DFT results

## GaGeV<sub>8</sub>S<sub>16</sub> in No. 115
r2SCAN results
quadrupole coupling size (Ge): 2.51 MHz
highest NQR line (Ge): 0.395 MHz

## magnesium chromium sulfide MgCr<sub>5</sub>S<sub>8</sub> in No. 119, at a temperature of 300 K
r2SCAN results
frequency below which heat is carried (50%): 59 cm-1
frequency below which heat is carried (90%): 148 cm-1

## Sn<sub>5</sub>C<sub>3</sub>Ge<sub>2</sub> in No. 119
HSE06 results
lowest optical phonon at the zone centre (negative if imaginary): 41.60 cm⁻¹

## Ba2MgBi2 in Cmc21
HSE06 + spin-orbit coupling results
undoped carriers of each sign (300 K): 2.8e+14 per cm³
undoped carriers of each sign (600 K): 1.3e+17 per cm³
undoped carriers of each sign (900 K): 1.6e+18 per cm³

## MnV2S6 in C2/m
rVV10 results
formation energy: -0.87 eV per atom

## palladium copper germanide Pd<sub>6</sub>Cu<sub>2</sub>Ge in No. 12
r2SCAN results
interband ε2 (3 eV): 9.5
interband ε2 (5 eV): 6.0

## ordered Ge<sub>0.75</sub>Sn<sub>0.25</sub>S<sub>0.75</sub>Te<sub>0.25</sub> in No. 38
PET-OMAD-S (machine-learned potential) results
formation energy: -0.23 eV per atom

## TiMo5Ir2 in P-4m2, +3% uniaxial strain along [100]
r2SCAN results
volume: 15.6 Å³ per atom

## Sc3HfC2Se2 in P3m1
r2SCAN results
interband ε2 (3 eV): 9.6
interband ε2 (5 eV): 9.9

## thallium hafnium fluoride Tl<sub>3</sub>HfF<sub>7</sub> in No. 160
r2SCAN results
elastic constant (C11): 52.4 GPa
elastic constant (C12): 24.0 GPa
elastic constant (C13): 18.8 GPa
elastic constant (C33): 60.4 GPa
elastic constant (C44): 4.9 GPa
elastic constant (C14): 2.7 GPa

## L-Mg<sub>2</sub>NF(101) with an orthorhombic Ta<sub>3</sub>S<sub>2</sub>(010) overlayer
r2SCAN+rVV10 results
remark: this method failed a lab check: work of separation
work of separation: 0.40 J/m²

## yttrium cobalt silicide YCoSi<sub>3</sub> in No. 107
r2SCAN results
unscreened plasma energy of free electrons: 4.08 eV
least unscreened plasma energy over polarisations: 3.60 eV
lowest plasmon: 17.65 eV
sunlight absorbed by an opaque piece: 43 %
daylight through a 10 nm film: 17 %
width of hyperbolic range: 0.00 eV

## Ca-Ta-Ir-Ga compound Ca<sub>2</sub>TaIr<sub>4</sub>Ga<sub>3</sub> in No. 115
r2SCAN results
states at Fermi level with spin-orbit coupling: 0.41 per eV per atom

## Ta-Ir-Zn compound TaIrZn in No. 189
r2SCAN results
mean interband ε2 from 800 to 2500 nm: 23

## Fe-Co-Al compound FeCo<sub>4</sub>Al<sub>3</sub> in No. 123
PBEsol results
density of states within about 0.4 eV of the Fermi level: 0.504 states/eV per atom
spin polarisation near the Fermi level: -5.80 %
largest spin moment on one atom: 2.810 μB

## thallium barium telluride Tl<sub>2</sub>BaTe<sub>2</sub> in No. 166
r2SCAN+rVV10 results
formation energy: -1.03 eV per atom